Computed values

| crystal | space group | case | theory | theoretical E_g [eV] |
|---|---|---|---|---|
| Ga₅N₃P₂ | R3m | - | DFT-HSE06 | 0.00 |
| Ba₄MgS₅ | R3̄m | lattice parameters set to Ba₄MgSe₅ values | DSH | 3.89 |